Simulation summary

Q: What does r²SCAN with HSE06 band edges give for V on Cd's site in Na3Cd2AsO6 in C2/m?
A: The zero-phonon energy for electron capture at a centre of charge +2 is 1.64 eV, the E$_{rel}$ (e⁻ capture at q = +2) is 1.02 eV, the average phonon energy ⟨ħω⟩ for electron trapping at a defect of charge +2 is 54 meV and the lower bound on the Huang–Rhys factor S for electron capture in charge state +2 is 18.8.

Task: estimate the hybrid DFT (HSE06) result for Al vacancy in Al2SbAs in P-4m2 (remark: further charges may be stable).
Answer: zero-phonon energy for electron capture at a centre of charge 0 0.94 eV, E$_{rel}$ (e⁻ capture at q = 0) 0.41 eV, average phonon energy ⟨ħω⟩ for electron trapping at a defect of charge 0 24 meV, lower bound on the Huang–Rhys factor S for electron capture in charge state 0 17.3, classical activation energy for non-radiative electron capture by a centre of charge 0 0.17 eV and luminescence peak if a centre of charge 0 captures an electron radiatively 0.53 eV

Q: What does r²SCAN with HSE06 band edges give for a Cr substitutional on Mg in cubic Hg1 Mg3 S4 in P$\bar{4}$3m (remark: further charges may be stable)?
A: The E$_{ZPL}$ (hole capture, initial charge 0) is 1.61 eV, the Franck-Condon shift d$_{FC}$ for capture of a hole by a center of charge 0 is 0.53 eV, the avg. phonon energy (h⁺ capture at q = 0) is 31 meV, the lower bound on the Huang–Rhys factor S for hole capture in charge state 0 is 16.8, the classical activation energy for non-radiative capture of a hole by the defect with charge 0 is 0.56 eV and the photoluminescence peak energy for radiative recombination of a valence-band hole with the defect in charge state 0 is 1.08 eV.

Task: estimate the r²SCAN with HSE06 band edges result for a Zr substitutional on Dy in orthorhombic Dy2 S4 Zn1 in Pnma (Wyckoff position 4a (0, 0, 0)).
Answer: E$_{ZPL}$ (hole capture, initial charge 0) 2.40 eV, Franck-Condon shift d$_{FC}$ for capture of a hole by a center of charge 0 0.40 eV, avg. phonon energy (h⁺ capture at q = 0) 36 meV, lower bound on the Huang–Rhys factor S for hole capture in charge state 0 11.2, classical activation energy for non-radiative capture of a hole by the defect with charge 0 2.46 eV and photoluminescence peak energy for radiative recombination of a valence-band hole with the defect in charge state 0 2.00 eV

Q: What does r²SCAN+rVV10 with HSE06 band edges give for a Sn-on-Mg antisite defect in tetragonal Cu2 Mg1 Sn1 Te4 in I$\bar{4}$ (remark: further charges may be stable)?
A: The zero-phonon energy for electron capture at a centre of charge +2 is 0.36 eV, the E$_{rel}$ (e⁻ capture at q = +2) is 0.14 eV, the average phonon energy ⟨ħω⟩ for electron trapping at a defect of charge +2 is 12 meV, the lower bound on the Huang–Rhys factor S for electron capture in charge state +2 is 11.8, the classical activation energy for non-radiative electron capture by a centre of charge +2 is 0.08 eV and the luminescence peak if a centre of charge +2 captures an electron radiatively is 0.22 eV.

Task: estimate the r²SCAN+rVV10 with HSE06 band edges result for a Cr substitutional on W in 2H-tungsten diselenide in P6$_{3}$/mmc.
Answer: E$_{ZPL}$ (hole capture, initial charge -1) 1.01 eV, Franck-Condon shift d$_{FC}$ for capture of a hole by a center of charge -1 0.14 eV, avg. phonon energy (h⁺ capture at q = -1) 22 meV, lower bound on the Huang–Rhys factor S for hole capture in charge state -1 6.4, classical activation energy for non-radiative capture of a hole by the defect with charge -1 1.37 eV and photoluminescence peak energy for radiative recombination of a valence-band hole with the defect in charge state -1 0.87 eV

Task: estimate the hybrid DFT (HSE06) result for Mo in an interstitial position in tetragonal zirconia.
Answer: zero-phonon energy for electron capture at a centre of charge +3 3.07 eV, E$_{rel}$ (e⁻ capture at q = +3) 0.88 eV, average phonon energy ⟨ħω⟩ for electron trapping at a defect of charge +3 65 meV, lower bound on the Huang–Rhys factor S for electron capture in charge state +3 13.4, classical activation energy for non-radiative electron capture by a centre of charge +3 1.37 eV and luminescence peak if a centre of charge +3 captures an electron radiatively 2.19 eV

Task: estimate the r²SCAN+rVV10 with HSE06 band edges result for As vacancy in Mg2SnSiAs4 in I-4.
Answer: E$_{ZPL}$ (hole capture, initial charge -1) 1.04 eV, Franck-Condon shift d$_{FC}$ for capture of a hole by a center of charge -1 0.32 eV, avg. phonon energy (h⁺ capture at q = -1) 19 meV, lower bound on the Huang–Rhys factor S for hole capture in charge state -1 16.5, classical activation energy for non-radiative capture of a hole by the defect with charge -1 0.41 eV and photoluminescence peak energy for radiative recombination of a valence-band hole with the defect in charge state -1 0.72 eV

Q: What does r²SCAN with HSE06 band edges give for a native Cu interstitial in monoclinic Cu2 O7 Sr4 in P2$_{1}$/c (remark: further charges may be stable)?
A: The zero-phonon energy for electron capture at a centre of charge +3 is 1.78 eV, the E$_{rel}$ (e⁻ capture at q = +3) is 0.59 eV, the average phonon energy ⟨ħω⟩ for electron trapping at a defect of charge +3 is 28 meV, the lower bound on the Huang–Rhys factor S for electron capture in charge state +3 is 21.1, the classical activation energy for non-radiative electron capture by a centre of charge +3 is 0.59 eV and the luminescence peak if a centre of charge +3 captures an electron radiatively is 1.19 eV.

Q: What does r²SCAN+rVV10 with HSE06 band edges give for F vacancy in BaAgTeF in P4/nmm?
A: The E$_{ZPL}$ (hole capture, initial charge 0) is 1.49 eV, the Franck-Condon shift d$_{FC}$ for capture of a hole by a center of charge 0 is 0.39 eV, the avg. phonon energy (h⁺ capture at q = 0) is 17 meV, the lower bound on the Huang–Rhys factor S for hole capture in charge state 0 is 22.9, the classical activation energy for non-radiative capture of a hole by the defect with charge 0 is 0.77 eV and the photoluminescence peak energy for radiative recombination of a valence-band hole with the defect in charge state 0 is 1.10 eV.

Task: estimate the r²SCAN with HSE06 band edges result for an O vacancy defect in triclinic K1 Li4 Nb1 O5 in P$\bar{1}$ (atomic position 2i: 0.42, 0.71, 0.87).
Answer: E$_{ZPL}$ (hole capture, initial charge +1) 3.19 eV, Franck-Condon shift d$_{FC}$ for capture of a hole by a center of charge +1 1.31 eV, avg. phonon energy (h⁺ capture at q = +1) 56 meV, lower bound on the Huang–Rhys factor S for hole capture in charge state +1 23.3 and photoluminescence peak energy for radiative recombination of a valence-band hole with the defect in charge state +1 1.88 eV

Q: What does r²SCAN with HSE06 band edges give for a native Y interstitial in monoclinic N3 W1 Y1 in C2/c (remark: further charges may be stable)?
A: The E$_{ZPL}$ (hole capture, initial charge +2) is 2.28 eV, the Franck-Condon shift d$_{FC}$ for capture of a hole by a center of charge +2 is 0.51 eV, the photoluminescence peak energy for radiative recombination of a valence-band hole with the defect in charge state +2 is 1.78 eV and the luminescence band width at 300 K for capture of a hole by the defect with charge +2 is 0.44 eV.

Q: What does r²SCAN with HSE06 band edges give for V on Li's site in Li2CN2 in I4/mmm?
A: The E$_{ZPL}$ (hole capture, initial charge 0) is 3.26 eV, the Franck-Condon shift d$_{FC}$ for capture of a hole by a center of charge 0 is 1.09 eV, the avg. phonon energy (h⁺ capture at q = 0) is 80 meV, the classical activation energy for non-radiative capture of a hole by the defect with charge 0 is 1.09 eV, the photoluminescence peak energy for radiative recombination of a valence-band hole with the defect in charge state 0 is 2.17 eV and the luminescence band width at 300 K for capture of a hole by the defect with charge 0 is 0.73 eV.

Task: estimate the DD-RSH-CAM result for Nb on Mo's site in ZrMo2O8 in C2/m.
Answer: zero-phonon energy for electron capture at a centre of charge 0 3.40 eV, E$_{rel}$ (e⁻ capture at q = 0) 1.64 eV, average phonon energy ⟨ħω⟩ for electron trapping at a defect of charge 0 74 meV, lower bound on the Huang–Rhys factor S for electron capture in charge state 0 22.2, classical activation energy for non-radiative electron capture by a centre of charge 0 0.47 eV and luminescence peak if a centre of charge 0 captures an electron radiatively 1.76 eV

Q: What does r²SCAN with HSE06 band edges give for S on Hg's site in HgZnS2 in P-4m2?
A: The zero-phonon energy for electron capture at a centre of charge +1 is 1.06 eV, the E$_{rel}$ (e⁻ capture at q = +1) is 0.30 eV, the average phonon energy ⟨ħω⟩ for electron trapping at a defect of charge +1 is 25 meV, the classical activation energy for non-radiative electron capture by a centre of charge +1 is 0.48 eV, the luminescence peak if a centre of charge +1 captures an electron radiatively is 0.76 eV and the full width at half maximum of the emission band at 300 K for electron capture at charge +1 is 0.31 eV.

Task: estimate the r²SCAN+rVV10 with HSE06 band edges result for a Se-on-Hg antisite defect in orthorhombic Ba1 Hg1 Se2 in Pmc2$_{1}$ (2b site (0.5, 0.35, 0.84)) (remark: further charges may be stable).
Answer: zero-phonon energy for electron capture at a centre of charge +1 1.04 eV, E$_{rel}$ (e⁻ capture at q = +1) 0.42 eV, average phonon energy ⟨ħω⟩ for electron trapping at a defect of charge +1 16 meV, classical activation energy for non-radiative electron capture by a centre of charge +1 0.22 eV, luminescence peak if a centre of charge +1 captures an electron radiatively 0.61 eV and full width at half maximum of the emission band at 300 K for electron capture at charge +1 0.35 eV

Q: What does r²SCAN with HSE06 band edges give for a C substitutional on O in tetragonal Hg1 Na2 O2 in I4/mmm?
A: The zero-phonon energy for electron capture at a centre of charge +1 is 1.59 eV, the E$_{rel}$ (e⁻ capture at q = +1) is 0.44 eV, the average phonon energy ⟨ħω⟩ for electron trapping at a defect of charge +1 is 67 meV, the classical activation energy for non-radiative electron capture by a centre of charge +1 is 0.74 eV, the luminescence peak if a centre of charge +1 captures an electron radiatively is 1.15 eV and the full width at half maximum of the emission band at 300 K for electron capture at charge +1 is 0.44 eV.

Task: estimate the r²SCAN with HSE06 band edges result for a La substitutional on Ba in monoclinic B1 Ba1 Bi1 S4 in C2/m (remark: further charges may be stable).
Answer: zero-phonon energy for electron capture at a centre of charge +2 2.07 eV, E$_{rel}$ (e⁻ capture at q = +2) 0.48 eV, average phonon energy ⟨ħω⟩ for electron trapping at a defect of charge +2 32 meV, lower bound on the Huang–Rhys factor S for electron capture in charge state +2 14.7, classical activation energy for non-radiative electron capture by a centre of charge +2 1.33 eV and luminescence peak if a centre of charge +2 captures an electron radiatively 1.60 eV

Task: estimate the r²SCAN+rVV10 with HSE06 band edges result for a S vacancy defect in trigonal Mg2 S1 Te1 in P3m1 (remark: further charges may be stable).
Answer: E$_{ZPL}$ (hole capture, initial charge +1) 1.20 eV and Franck-Condon shift d$_{FC}$ for capture of a hole by a center of charge +1 1.34 eV

Task: estimate the r²SCAN with HSE06 band edges result for Cl on O's site in Y2Mo4O15 in P21/c (site 4e at 0.28 0.65 0.08) (remark: further charges may be stable).
Answer: E$_{ZPL}$ (hole capture, initial charge 0) 3.52 eV, Franck-Condon shift d$_{FC}$ for capture of a hole by a center of charge 0 0.90 eV, avg. phonon energy (h⁺ capture at q = 0) 77 meV, classical activation energy for non-radiative capture of a hole by the defect with charge 0 1.92 eV, photoluminescence peak energy for radiative recombination of a valence-band hole with the defect in charge state 0 2.62 eV and luminescence band width at 300 K for capture of a hole by the defect with charge 0 0.65 eV

Q: What does r²SCAN with HSE06 band edges give for Sn on S's site in SrSnS3 in Pnma (site 4c at 0.47 0.25 0.1) (remark: further charges may be stable)?
A: The zero-phonon energy for electron capture at a centre of charge +4 is 0.88 eV, the E$_{rel}$ (e⁻ capture at q = +4) is 0.50 eV, the average phonon energy ⟨ħω⟩ for electron trapping at a defect of charge +4 is 18 meV, the lower bound on the Huang–Rhys factor S for electron capture in charge state +4 is 26.8 and the classical activation energy for non-radiative electron capture by a centre of charge +4 is 0.07 eV.

Q: What does r²SCAN+rVV10 with HSE06 band edges give for a native Br interstitial in orthorhombic Br6 Sr1 Th1 in Pmma?
A: The E$_{ZPL}$ (hole capture, initial charge -1) is 2.20 eV, the Franck-Condon shift d$_{FC}$ for capture of a hole by a center of charge -1 is 0.73 eV, the avg. phonon energy (h⁺ capture at q = -1) is 16 meV, the lower bound on the Huang–Rhys factor S for hole capture in charge state -1 is 46.4, the classical activation energy for non-radiative capture of a hole by the defect with charge -1 is 0.75 eV and the photoluminescence peak energy for radiative recombination of a valence-band hole with the defect in charge state -1 is 1.47 eV.

Q: What does r²SCAN with HSE06 band edges give for interstitial Ti in anatase TiO2 in I41/amd (remark: further charges may be stable)?
A: The E$_{ZPL}$ (hole capture, initial charge +3) is 3.28 eV, the Franck-Condon shift d$_{FC}$ for capture of a hole by a center of charge +3 is 0.91 eV, the avg. phonon energy (h⁺ capture at q = +3) is 73 meV, the lower bound on the Huang–Rhys factor S for hole capture in charge state +3 is 12.6, the classical activation energy for non-radiative capture of a hole by the defect with charge +3 is 1.54 eV and the photoluminescence peak energy for radiative recombination of a valence-band hole with the defect in charge state +3 is 2.37 eV.

Q: What does r²SCAN with HSE06 band edges give for a Li substitutional on Mg in monoclinic Mg1 N5 O2 P3 Sr1 in P2$_{1}$/c (remark: further charges may be stable)?
A: The zero-phonon energy for electron capture at a centre of charge 0 is 4.63 eV, the E$_{rel}$ (e⁻ capture at q = 0) is 0.81 eV, the average phonon energy ⟨ħω⟩ for electron trapping at a defect of charge 0 is 99 meV, the lower bound on the Huang–Rhys factor S for electron capture in charge state 0 is 8.2, the classical activation energy for non-radiative electron capture by a centre of charge 0 is 4.51 eV and the luminescence peak if a centre of charge 0 captures an electron radiatively is 3.82 eV.